compound & symmetry & method & plasma frequency along a [eV] & plasma frequency along b [eV] & plasma frequency along c [eV] & highest plasma frequency of any direction [eV] \\
\hline
YB & R$\bar{3}$m, #166 & r2SCAN+rVV10 & 4.37 & 4.37 & 3.30 & 4.37 \\
CaAu$_{3}$Ge & P4/nmm, #129 & r2SCAN+rVV10 & 4.39 & 4.39 & 4.92 & 4.92 \\